Calculated properties

Calculations on cubic HfPd3 in Pm-3m with PBEsol yield a unit cell volume (4 atoms) of 61.64 Å³.
Calculations on monoclinic CaPb4Se3Te2 in Cm with r2SCAN yield a volume of the conventional unit cell of 624.3 Å³, a number of atoms in the cell of 20 and a volume per atom of 31.22 Å³.
With PBEsol, we obtain for Pt2NiPdGe2 in P-4m2 a cell volume V (Z = 1) of 86.04 Å³.
Calculations on tetragonal Fe2P2Yb in I4/mmm with r2SCAN yield a conventional cell volume (10 atoms) of 136.8 Å³ and a volume per atom of 13.68 Å³.
With PBEsol, we obtain for monoclinic Mg5Se6Zn in C2/m a unit cell volume of 478.2 Å³ and a number of formula units Z of 2.
Calculations on rhombohedral ordered AlSe0.5S0.5 in R3m with PBEsol+D3 yield a cell volume (hexagonal axes) of 272.9 Å³ and a number of atoms in the cell of 12.
With PBEsol, we obtain for rhombohedral AlCo3Y2 in R-3m a unit cell volume (hexagonal axes) of 276.2 Å³ and a number of atoms in the cell of 18.
With r2SCAN+SOC, we obtain for tetragonal GeTi2 in I4/mmm a conventional cell volume (12 atoms) of 193.9 Å³.
With r2SCAN, we obtain for cubic BiHgLi in F-43m a conventional cell volume (Z = 4) of 327.4 Å³.
With r2SCAN, we obtain for BaSrPt2O6 in P-6m2 a conventional cell volume of 147.8 Å³ and a number of atoms in the cell of 10.
Calculations on RbCuCl2 in I4/mcm with r2SCAN+rVV10 yield a unit cell volume (Z = 4) of 440.5 Å³.
With RPBE, we obtain for trigonal titanium dibromide in P-3m1 (remark: it relaxed far from the starting structure) a cell volume V (Z = 1) of 102.0 Å³.